{"formula": "CsZn2ScBr8", "sg": "R-3", "xc": "r²SCAN+rVV10", "distance to the convex hull [meV/atom]": 39, "E_coh [eV atom⁻¹]": 3.18, "ρ [g/cm^3]": 4.33}
{"formula": "alpha-Al2O3", "case": "Cu in an interstitial position paired with a Zn substitutional on Al", "xc": "HSE", "remark": "Zn_Al–Cu_i can rearrange into a lower defect", "association energy (Fermi level in the middle of the gap, energy cost of separating the pair) [eV]": 0.76, "association energy (neutral pair from neutral constituents, energy cost of separating the pair) [eV]": 7.45}